At the r2SCAN+U level, Fe3ScO6 (P-1, No. 2) shows a unit cell volume (20 atoms) of 232.0 Å³ and a volume per atom of 11.60 Å³.

According to BEEF-vdW, CaCo2Si2 (I4/mmm, No. 139) has a unit cell volume (Z = 2) of 150.6 Å³ and a volume per atom of 15.06 Å³.

At the PET-OMat-S+D3(BJ) (machine-learned potential) level, AlGa3Sb2Bi2 (C2, No. 5) shows a unit cell volume of 488.2 Å³ and a number of formula units Z of 2.

According to r2SCAN+rVV10, As2OS2 (P-1, No. 2) has a unit cell volume of 401.2 Å³ and a number of formula units Z of 4.

At the Stillinger-Weber (force field) level, CdZnSeTe (Cc, No. 9) shows a unit cell volume of 447.8 Å³, a number of atoms in the cell of 16 and a volume per atom of 27.99 Å³.

At the r2SCAN+rVV10 level, BaGe7P12 (R-3, No. 148) shows a unit cell volume (hexagonal axes) of 1289 Å³ and a number of atoms in the cell of 60.

According to HSE06+D3, CsZnInAs2 (Pnma, No. 62) has a unit cell volume (20 atoms) of 511.4 Å³.

According to r2SCAN+rVV10, Ca2H2Te (I4/mmm, No. 139) has a unit cell volume (10 atoms) of 186.8 Å³ and a volume per atom of 18.68 Å³.

At the PBEsol level, Ti4MoCo3 (P4/mmm, No. 123) shows a unit cell volume of 106.3 Å³ and a number of atoms in the cell of 8.

At the r2SCAN level, LaMoGe3 (P63/mmc) shows a unit cell volume of 198.7 Å³ and a number of atoms in the cell of 10.

At the r2SCAN level, RbPaS3 (Cmcm) shows a unit cell volume of 576.0 Å³ and a number of atoms in the cell of 20.

According to PBE+D3(BJ), BiSb3Se4Te2 (Pm, No. 6) has a unit cell volume (10 atoms) of 284.8 Å³.

At the r2SCAN+U+rVV10 level, Li3Tl3MnCl8 (R-3m) shows a unit cell volume (hexagonal axes, 45 atoms) of 1080 Å³.

According to HSE06, Na2MgH4 (I4/mmm, No. 139) has a unit cell volume of 171.7 Å³ and a number of formula units Z of 2.

At the r2SCAN+rVV10 level, Mg3Co2Cu (Cmmm) shows a unit cell volume (12 atoms) of 164.6 Å³ and a volume per atom of 13.72 Å³.

According to r2SCAN, zirconium carbosulfide MAX phase has a unit cell volume (Z = 2) of 124.2 Å³.